DFT results

- La2PbI2 (lanthanum lead iodide) (No. 12): vdW-DF-C09 unit cell volume 388.9 Å³, number of formula units Z 2
- Ru2HfGe (ruthenium hafnium germanide) (No. 225): DFT (r2SCAN) unit cell volume 240.2 Å³, number of atoms in the cell 16
- Tl2Zr(BO3)2 (P63): r²SCAN+rVV10 unit cell volume 331.3 Å³, number of atoms in the cell 22
- NaCaP3O9 (No. 2): r²SCAN+rVV10 unit cell volume (28 atoms) 342.2 Å³
- Sr2CuO4 (strontium copper oxide) (No. 139): DFT (r2SCAN) unit cell volume 181.4 Å³, number of atoms in the cell 14
- Sc8AsP5Se2 (No. 71): DFT (r2SCAN) unit cell volume (32 atoms) 619.4 Å³, volume per atom 19.36 Å³
- PbHgSSe (No. 25): PET-OMat-S (machine-learned potential) unit cell volume (Z = 1) 134.0 Å³
- InAl2NAs2 (No. 8): DFT-PBEsol unit cell volume 230.4 Å³, number of formula units Z 2
- ZrO2 (P42/nmc): DFT (r2SCAN) unit cell volume (Z = 2) 67.85 Å³, volume per atom 11.31 Å³
- ordered Sr0.5Ca0.5Sn2 (No. 10): DFT (r2SCAN) unit cell volume (6 atoms) 190.8 Å³
- V5InC2 (vanadium indium carbide) (No. 71): MACE-MPA-0 (machine-learned potential) unit cell volume (16 atoms) 193.5 Å³, volume per atom 12.09 Å³
- Cu2CdO4 (I41/a): r²SCANh unit cell volume 295.7 Å³, number of formula units Z 4, volume per atom 10.56 Å³
- Ag3NpI2Br6 (No. 12): r²SCAN+rVV10 unit cell volume (Z = 2) 733.0 Å³
- NiPt3O6 (nickel platinum oxide) (No. 65): r²SCAN+U+rVV10 unit cell volume 221.2 Å³, number of atoms in the cell 20, volume per atom 11.06 Å³
- anti-CdCl2-type Cs2O (R-3m): SevenNet-0+D3(BJ) (machine-learned potential) unit cell volume (hexagonal axes) 315.3 Å³, number of atoms in the cell 9
- CrBr2 (chromium bromide) (No. 58): r²SCAN+U+rVV10 unit cell volume (Z = 2) 160.7 Å³, volume per atom 26.78 Å³